Computed values

When rhombohedral LiNO3 (R-3c, No. 167) is calculated with SCAN, the conventional cell volume (hexagonal axes, Z = 6) is 280.2 Å³ and the volume per atom is 9.340 Å³.
We ran r²SCAN+rVV10 on Nd3Au3Bi4 (I-43d) and found that its cell volume is 1065 Å³ and its number of formula units Z is 4.
When cementite-type Ni3C is calculated with DFT-LDA (remark: doubtful), the volume of the unit cell is 139.4 Å³ and the number of atoms in the cell is 16.
When monoclinic Rb4Ge(P2S6)2 (C2/c, No. 15) is calculated with vdW-DF3-opt2, the conventional cell volume (84 atoms) is 2208 Å³.
We ran r²SCAN+D3 on ScPd (Pm-3m) and found that its unit cell volume is 35.06 Å³ and its number of formula units Z is 1.
When monoclinic AgCu2SbO4 (C2/c, No. 15) is calculated with r²SCAN+rVV10, the unit-cell volume (64 atoms) is 761.6 Å³.
We ran r²SCAN+D3(BJ) on orthorhombic SrCaSn2O6 (Imm2, No. 44) and found that its unit cell volume is 255.7 Å³, its number of atoms in the cell is 20 and its volume per atom is 12.78 Å³.
We ran SevenNet-l3i5 (machine-learned potential) on trigonal Sn2GeSi (P3m1, No. 156) and found that its unit cell volume is 113.1 Å³, its number of formula units Z is 1 and its volume per atom is 28.29 Å³.
When monoclinic ZnSnPBi (Cc, No. 9) is calculated with GGA-PBEsol, the unit cell volume is 439.1 Å³ and the number of formula units Z is 4.
When tetragonal BiCuCr2O8 (I-4m2, No. 119) is calculated with r²SCAN+U, the unit cell volume (24 atoms) is 315.6 Å³.
We ran r²SCAN+D3(BJ) on trigonal WNbSSe3 (P3m1, No. 156) and found that its cell volume is 123.6 Å³, its number of atoms in the cell is 6 and its volume per atom is 20.59 Å³.
When tetragonal Pt8Cu (I4/mmm, No. 139) is calculated with HSE, the volume of the unit cell (18 atoms) is 266.4 Å³.